Calculated properties

Calculations on TiHfSi [No. 129] with DFT-r2SCAN yield a unit-cell volume of 103.2 Å³ and a number of atoms in the cell of 6.
With DFT-PBEsol, we obtain for 2H-copper aluminum dioxide [No. 194] a unit-cell volume of 79.41 Å³, a number of formula units Z of 2 and a volume per atom of 9.927 Å³.
Calculations on AlTi4Si2N8 [P63mc] with DFT-r2SCAN yield a unit-cell volume of 299.4 Å³ and a number of atoms in the cell of 30.
Calculations on sodium bismuth disulfide [No. 166] with DFT-PBEsol yield a unit-cell volume (hexagonal axes) of 281.2 Å³ and a number of atoms in the cell of 12.